{"compound": "lithium neptunium tin chloride Li2NpSnCl8", "space_group": "P-1", "method": "r2SCAN+U", "energy above hull [meV/atom]": 85, "density [g/cm³]": 3.21}
{"compound": "chalcopyrite GaAs0.5P0.5", "space_group": "I-42d", "system": "As_i center", "method": "r2SCAN with HSE06 band edges", "transition level above valence band (+1/0) [eV]": 0.97, "transition level below conduction band (+1/0) [eV]": 1.08, "transition level above valence band (0/-1) [eV]": 0.97, "transition level below conduction band (0/-1) [eV]": 1.08}
{"compound": "Mn3SiGe", "space_group": "R-3m", "method": "LDA", "remark": "doubtful: it includes the strain energy of another functional's geometry", "energy of mixing from Mn3Ge2 and Mn3Si2 in the R-3m structure [meV/atom]": -4.931}
{"compound": "mercury beryllium selenide HgBeSe2", "space_group": "Pna2_1", "system": "N_Se center, Wyckoff position 4a (0.05, 0.6, 0.67)", "method": "r2SCAN with HSE06 band edges", "transition level above valence band (+1/-1) [eV]": 0.24, "transition level below conduction band (+1/-1) [eV]": 1.68}
{"compound": "ordered Rb2Se0.5Te0.5", "space_group": "R-3m", "system": "biaxial ε_∥ = -3.6%, (11-20) plane", "method": "HSE06", "calculated smallest direct gap [eV]": 2.720, "energy relative to the unstrained cell [meV/atom]": 9.141, "mean in-plane stress, positive in tension [GPa]": -0.879}
{"compound": "tetragonal PbTiO3", "space_group": "P4mm", "system": "biaxially strained by +2% in the (110) plane, cell otherwise fixed", "method": "G0W0+BSE", "binding energy of the lowest direct exciton [eV]": 0.361, "refractive index at 589 nm with excitons": 2.385, "measured": "unstrained PbTiO3 (tetragonal, P4mm): refractive index = 2.75 (at 589 nm)"}
{"compound": "zinc beryllium selenide ZnBeSe2", "space_group": "P-4m2", "method": "r2SCAN", "remark": "without LO-TO splitting", "top optical phonon [cm-1]": 513}
{"compound": "C14H12CoF2O6", "space_group": "P2_1/c", "method": "r2SCAN+rVV10 shifted to the HSE06 gap", "refractive index at long wavelengths": 1.66, "electronic permittivity": 2.75, "refractive index at 589 nm": 1.68, "birefringence at long wavelengths": 0.317, "birefringence at 589 nm": 0.342, "Abbe number": 38}